Crystal  Space group  Method  Result
CsRbPb2Cl6  #31  DFT-r2SCAN  unit cell volume (20 atoms) 651.1 Å³; volume per atom 32.56 Å³
CsCl-type CoFe  -  optB86b-vdW  volume of the conventional unit cell 22.30 Å³; number of formula units Z 1
2H-silver aluminate  -  PET-OMAD-S (machine-learned potential)  cell volume (Z = 2) 87.74 Å³
MgTe  R-3m  r2SCAN+rVV10  unit cell volume (hexagonal axes, Z = 6) 397.5 Å³
Mo4Mn5CrCo2  #12  SevenNet-l3i5 (machine-learned potential)  volume of the unit cell (Z = 2) 299.5 Å³
FePd2Be3  #123  DFT-r2SCAN  unit-cell volume 62.58 Å³; number of formula units Z 1
Ge2TiCl7F  #8  r2SCAN+rVV10  volume of the conventional unit cell 533.2 Å³; number of atoms in the cell 22; volume per atom 24.23 Å³
SrCaSb2O4Cl2  Amm2  HISS+SOC  conventional cell volume 356.9 Å³; number of formula units Z 2
A15 Nb3Sn  Pm-3n  DFT-PBEsol  unit-cell volume (Z = 2) 145.4 Å³
AuAg2  C2/m  r2SCAN+D3(BJ)-ATM  volume of the conventional unit cell 205.9 Å³; number of atoms in the cell 12; volume per atom 17.16 Å³
Li2ZrCl6 (lithium zirconium chloride)  #148  SevenNet-l3i5+D3(BJ) (machine-learned potential)  unit cell volume (hexagonal axes) 600.3 Å³; number of formula units Z 3; volume per atom 22.23 Å³
Mg2Hg2Se3Te  #160  DFT-PBEsol  unit cell volume (hexagonal axes) 694.1 Å³; number of formula units Z 3; volume per atom 28.92 Å³
In2GaAlO6  #187  SevenNet-l3i5 (machine-learned potential)  cell volume 116.3 Å³; number of formula units Z 1
Mg2Ge2PSb3  #5  PBEsol+D3(BJ)  volume of the conventional unit cell (16 atoms) 449.9 Å³; volume per atom 28.12 Å³
NbTi2  #227  mBEEF  conventional cell volume 417.3 Å³; number of atoms in the cell 24
LiCuSnTe3  #11  SOGGA  unit cell volume (12 atoms) 305.4 Å³; volume per atom 25.45 Å³